First-principles data

compound & symmetry & theory & result \\
\hline
orthorhombic GaAl4Sb5O20 & Cmmm, No. 65 & r2SCAN, averaged at 300 K & mean hole mass 1.62 mₑ \\
trigonal In2GaN3 & P-3m1, No. 164 & PBE & energy of formation 0.26 eV per atom \\
tetragonal CaLuAlO4 & I4mm, No. 107 & r2SCAN & density 6.65 g/cm³; energy above competing phases 48 meV/atom; cohesive energy 6.51 eV/atom \\
tetragonal TiNbAl2 & I-4m2, No. 119 & SevenNet-0 (machine-learned potential) & lowest optical phonon at the zone centre (negative if imaginary) 118.4 cm⁻¹ \\